{"compound": "B2 MgLa", "space_group": "Pm-3m", "method": "r2SCAN", "intrinsic resistivity at 300 K [μΩ·cm]": 60.5}
{"compound": "Zr₃O", "space_group": "R-3c, rhombohedral", "method": "PBE", "net spin moment [μB per atom]": 0.00}
{"compound": "RuRhAgCu", "space_group": "F-43m, cubic", "method": "MACE-MPA-0 (machine-learned potential)", "remark": "without LO-TO splitting", "highest optical phonon frequency at Γ [cm^-1]": 201}
{"compound": "RbLiSe", "space_group": "P4/nmm, tetragonal", "system": "on the lattice of RbLiS", "method": "PBEsol", "hole effective mass (harmonic mean over directions) [mₑ]": 0.787}